r²SCAN gives monoclinic MnPt2Cu6 (C2/m) a plasma frequency of 4.67 eV, a rms Fermi velocity of 5.73 ×10⁵ m/s, a resistivity times mean free path of 13.8 ×10⁻¹⁶ Ω m², a lowest plasma frequency of 4.20 eV, a highest plasma frequency of 5.39 eV and a resistivity times mean free path along best axis of 10.7 ×10⁻¹⁶ Ω m².